First-principles data

Compound	Symmetry	Case	Theory	Phonon frequency below which 50% of the heat is carried [cm^-1]	Phonon frequency below which 90% of the heat is carried [cm^-1]
BaCo4O12Sb2	I4/m, #87	T = 600 K	r2SCAN+U	76	281
O11SrTa4	P6322, #182	T = 300 K	r2SCAN	61	254
As2Mg	I4122, #98	T = 300 K	r2SCAN	43	120
Ba2CrO4	P21/c, #14	T = 300 K	r2SCAN+U	43	335
AuO3Y	P21/m, #11	T = 600 K	r2SCAN	73	217
I-Cu2S4W	-	T = 600 K	r2SCAN+rVV10	45	109
Cu2HgS4Sn	Pmn21, #31	T = 300 K	r2SCAN	25	88
half-Heusler LuPtSb	F-43m, #216	T = 300 K	r2SCAN	56	126
Mn2SnS6	C2/m	at 300 K	r2SCAN+rVV10	64	143
BaIrO6Rh	P312, #149	T = 600 K	r2SCAN	58	258
CoGe2	Cmce, #64	T = 300 K	r2SCAN	73	175